| Crystal | Symmetry | Case | Theory | Remark | Result |
|---|---|---|---|---|---|
| Ge1 O8 Ti3 | C222 | - | r²SCAN | - | density 4.26 g/cm³; energy above competing phases 30 meV/atom; cohesive energy 6.31 eV/atom |
| As1 Ca1 | P6$_{3}$/mmc | initialized in the wurtzite phase | r²SCAN | - | density 2.869 g/cm³; mean distance to the nearest neighbour 2.934 Å; lattice constant a 5.118 Å; lattice constant c 5.869 Å; shortest distance from Ca to another atom 2.934 Å |
| Mo1 V1 | Fd-3m | - | r²SCAN | - | density 8.48 g/cm³; energy above competing phases 24 meV/atom; cohesive energy 5.26 eV/atom; states at Fermi level 0.78 per eV per atom |
| Ag8 Ir8 O27 | Pm | - | r²SCAN | - | density 9.19 g/cm³; energy above competing phases 35 meV/atom; cohesive energy 4.23 eV/atom; states at Fermi level 0.44 per eV per atom |
| As5 Ge5 P16 | P-1 | - | r²SCAN+rVV10 | - | density 3.56 g/cm³; cohesive energy 3.55 eV/atom |
| N3 V1 W1 | P3m1 | - | r²SCAN | - | density 10.06 g/cm³; energy above competing phases 140 meV/atom; cohesive energy 6.09 eV/atom; states at Fermi level 0.05 per eV per atom |
| Nb2 Pt1 Zr2 | I4/mmm | - | r²SCAN+rVV10 | - | density 9.93 g/cm³; energy above competing phases 11 meV/atom; cohesive energy 6.80 eV/atom; states at Fermi level 0.88 per eV per atom |
| Ga1 Ni1 Rh1 Zn1 | F-43m | - | r²SCAN | elastically unstable | density 9.75 g/cm³ |